At the HSE level, rock salt tantalum carbide shows a DOS within ~0.2 eV of E_F of 0.251 states/eV per atom and an average band velocity magnitude at E_F of 11.98 10⁵ m/s. According to GGA-PBEsol, tetragonal Y₅CuTe₄ [I4/m, tetragonal] has a DOS within ~0.2 eV of E_F of 0.470 states/eV per atom, an isotropic shear modulus μ (Hill approximation) of 34.50 GPa, a VRH Young's modulus of 88.00 GPa, a C11 of 134.1 GPa, a C12 of 39.04 GPa and a C13 of 18.02 GPa. According to TM, InBSb2 [P-4m2] (+1.6% uniaxial strain along [001]) has a DOS within ~0.2 eV of E_F of 0.147 states/eV per atom, an elastic strain energy of 1.552 meV/atom and an axial stress under uniaxial loading (tensile positive) of 1.167 GPa. At the r²SCAN level, A15 tungsten (uniaxial [111] strain of +2%, laterally clamped) (remark: doubtful: the average over energy may be far from the value at the Fermi level itself, and can even change the other way) shows a DOS within ~0.2 eV of E_F of 0.325 states/eV per atom. At the GGA-PBEsol level, MAX-phase V₂GaC ((0001)-plane biaxial strain: +1%) shows a DOS within ~0.2 eV of E_F of 0.558 states/eV per atom, an elastic strain energy of 2.382 meV/atom and an average in-plane stress (σ_xx + σ_yy)/2 (tensile > 0) of 3.346 GPa. According to LDA, BaMgZnGa2 [I-4m2] (+2% uniaxial strain along [110], other dimensions held) has a DOS within ~0.2 eV of E_F of 0.468 states/eV per atom. At the GGA-PBEsol level, hexagonal Y₃MnAl₃Si₂ [P-62m, hexagonal] shows a DOS within ~0.2 eV of E_F of 0.569 states/eV per atom, a degree of spin polarisation around E_F of -54.10 % and a maximum spin magnetic moment on a single atom of 2.114 μ_B. At the v2-sregTM level, orthorhombic LaGaAsBi [C222₁, orthorhombic] shows a DOS within ~0.2 eV of E_F of 0.077 states/eV per atom.